{"formula": "GaInTe2", "sg": "P3m1", "xc": "LDA", "volume of the conventional unit cell [Å³]": 506.5, "number of atoms in the cell": 16, "volume per atom [Å³]": 31.66}
{"formula": "Sn2Rh2Ca", "sg": "Fmmm", "xc": "PBEsol", "volume of the conventional unit cell (Z = 4) [Å³]": 424.3, "volume per atom [Å³]": 21.22}
{"formula": "PdPt5Nb4", "sg": "P4/mmm", "xc": "HSE06", "unit cell volume (Z = 1) [Å³]": 157.9}
{"formula": "NbAlHfN3", "sg": "P3m1", "xc": "r2SCAN", "unit cell volume [Å³]": 62.20, "number of atoms in the cell": 6}
{"formula": "CuNaO", "sg": "I4/mmm", "xc": "MACE-MPA-0 (machine-learned potential)", "unit-cell volume [Å³]": 378.2, "number of atoms in the cell": 24}
{"formula": "Si3NbN4", "sg": "Pm-3m", "xc": "PET-OMat-S (machine-learned potential)", "volume of the unit cell (Z = 1) [Å³]": 81.55}
{"formula": "Ba6MgAu", "sg": "I4/mmm", "xc": "PBEsol", "volume of the conventional unit cell [Å³]": 731.4, "number of atoms in the cell": 16}
{"formula": "PtCu4Zn3", "sg": "Pmma", "xc": "r2SCAN", "unit cell volume [Å³]": 203.8, "number of atoms in the cell": 16}
{"formula": "IrC2", "sg": "Immm", "xc": "MS-B86bl", "unit-cell volume (Z = 2) [Å³]": 59.82, "volume per atom [Å³]": 9.969}
{"formula": "InGaSb2P4", "sg": "Amm2", "xc": "WC", "unit-cell volume [Å³]": 326.2, "number of formula units Z": 2}
{"formula": "hcp Cd", "sg": "P6_3/mmc", "xc": "r²SCAN+D3(BJ)", "cell volume (2 atoms) [Å³]": 42.43}
{"formula": "HgSr2S3", "sg": "I4/mmm", "xc": "r²SCAN+rVV10", "unit cell volume [Å³]": 302.6, "number of formula units Z": 2, "volume per atom [Å³]": 25.22}
{"formula": "FeNbSb", "sg": "F-43m", "xc": "BEEF-vdW", "volume of the conventional unit cell [Å³]": 213.2, "number of formula units Z": 4}
{"formula": "CuPd2In", "sg": "Fm-3m", "xc": "HISS+SOC", "conventional cell volume (Z = 4) [Å³]": 245.5}
{"formula": "Cr4Bi3LaO12", "sg": "Pm", "xc": "r²SCAN+U", "unit cell volume (20 atoms) [Å³]": 234.2}
{"formula": "Bi4Pt3Te2", "sg": "P31m", "xc": "r²SCAN+rVV10", "volume of the conventional unit cell (Z = 1) [Å³]": 237.4, "volume per atom [Å³]": 26.38}
{"formula": "CrMoO6", "sg": "Pmm2", "xc": "PET-OMat-S (machine-learned potential)", "conventional cell volume (Z = 1) [Å³]": 121.5, "volume per atom [Å³]": 15.18}
{"formula": "Ca2BCF3", "sg": "P4/nbm", "xc": "r²SCAN+rVV10", "unit cell volume [Å³]": 683.8, "number of formula units Z": 8}
{"formula": "LiCrO2", "sg": "C2/m", "xc": "rigid-ion Morse (force field)", "cell volume V [Å³]": 70.36, "number of atoms in the cell": 8, "volume per atom [Å³]": 8.794}
{"formula": "Fe2BaO4", "sg": "Ama2", "xc": "r²SCAN+U", "cell volume V (28 atoms) [Å³]": 455.8}
{"formula": "gamma-InSe", "sg": "R3m", "xc": "rev-vdW-DF2", "volume of the conventional unit cell (hexagonal axes) [Å³]": 358.7, "number of atoms in the cell": 12}
{"formula": "LiMn2Te3", "sg": "R3m", "xc": "r2SCAN", "cell volume V (hexagonal axes) [Å³]": 477.5, "number of formula units Z": 3}
{"formula": "trechmannite (AgAsS2)", "xc": "PET-MAD-S 1.6 (machine-learned potential)", "unit-cell volume (hexagonal axes, Z = 18) [Å³]": 1604, "volume per atom [Å³]": 22.28}
{"formula": "Ga3ZnAu2", "sg": "Pn-3m", "xc": "MACE-MPA-0 (machine-learned potential)", "unit cell volume (Z = 2) [Å³]": 235.1}
{"formula": "Fe19Ga9O40", "sg": "C2", "xc": "r²SCAN+U", "conventional cell volume (Z = 2) [Å³]": 1463}
{"formula": "alpha-Al2O3", "sg": "R-3c", "xc": "PET-OMat-S (machine-learned potential)", "unit cell volume (hexagonal axes) [Å³]": 262.6, "number of atoms in the cell": 30, "volume per atom [Å³]": 8.753}
{"formula": "Ti3HfO8", "sg": "Cm", "xc": "PET-OMat-S+D3(BJ) (machine-learned potential)", "conventional cell volume [Å³]": 291.3, "number of formula units Z": 2}
{"formula": "SnInLu", "sg": "Imma", "xc": "PBE", "volume of the conventional unit cell (12 atoms) [Å³]": 313.8}
{"formula": "GeSiO4", "sg": "Imm2", "xc": "rigid-ion Morse (force field)", "unit cell volume [Å³]": 426.4, "number of formula units Z": 8, "volume per atom [Å³]": 8.883}
{"formula": "PbSi7", "sg": "I-42m", "xc": "PBE", "unit cell volume (Z = 2) [Å³]": 358.9, "volume per atom [Å³]": 22.43}
{"formula": "Hg3Cs2SiTe6", "sg": "C2/c", "xc": "r2SCAN", "volume of the conventional unit cell (Z = 8) [Å³]": 3868}
{"formula": "tetradymite (Bi2Te2S)", "sg": "R-3m", "xc": "vdW-DF-C09", "conventional cell volume (hexagonal axes) [Å³]": 461.1, "number of formula units Z": 3}